With r2SCAN+U, we obtain for Cu₂IrNiO₆ (#1) an E above hull of 104 meV per atom, a crystal density of 7.70 g/cc and a formation energy with SOC of -0.831 eV per atom.
Calculations on Cs₂F₁₂KMn₃ (#15) with r2SCAN+U yield an E above hull of 0.0 meV per atom and a crystal density of 3.87 g/cc.